DFT results

[r2SCAN+U] anapaite (Ca2Fe(PO4)2·4H2O): bulk-to-shear modulus ratio = 2.14, compressional wave velocity = 6.37 km/s, shear sound velocity = 3.42 km/s, average sound speed v_avg = 3.82 km/s, θD = 540 K, minimum lattice thermal conductivity κ_min = 1.7 W/mK